NiPdSn2 (space group P4/mmm, tetragonal) was studied in GGA-PBEsol, where its cell volume equals 67.77 Å³ and its number of formula units Z equals 1. Ru3Si2Y (space group P6/mmm, hexagonal) was studied in GGA-PBEsol, where its volume of the unit cell equals 94.29 Å³ and its number of atoms in the cell equals 6. Within HSE, Li8O8PbSn (space group Amm2, orthorhombic) is found to have a unit cell volume of 384.1 Å³, a number of formula units Z of 2 and a volume per atom of 10.67 Å³. tetragonal scheelite BiO4V was studied in MS1, where its unit-cell volume (Z = 4) equals 309.7 Å³ and its volume per atom equals 12.90 Å³.